{"compound": "BaCuGe", "space_group": "P-6m2, #187", "method": "r²SCAN", "Drude plasma frequency [eV]": 4.22, "v_F,rms [×10⁵ m/s]": 5.06, "product of electrical resistivity ρ and carrier mean free path λ [×10⁻¹⁶ Ω m²]": 17.4, "min. plasma freq. [eV]": 1.41, "largest intraband plasma frequency [eV]": 5.07, "resistivity–mean free path product along the best axis [×10⁻¹⁶ Ω m²]": 12.4}
{"compound": "SrAuScSe3", "space_group": "P2_1/m, #11", "method": "r²SCAN", "bulk modulus K [GPa]": 53}
{"compound": "Rb3Bi3ZrS8", "space_group": "R-3m", "method": "r2SCAN+rVV10", "electron DOS mass m_de [m0]": 0.63, "conduction band effective density of states N_c at 300 K [cm⁻³]": 1.3e+19, "spacing of the two lowest CBs [eV]": 0.43, "hole effective mass [m0]": 0.98, "m_dh* [m0]": 3.6, "VB effective density of states at 300 K [cm⁻³]": 1.7e+20}
{"compound": "GeF3", "space_group": "Fm-3m, #225", "method": "r²SCAN", "remark": "has imaginary modes; without LO-TO splitting", "highest Γ-point phonon frequency [1/cm]": 629}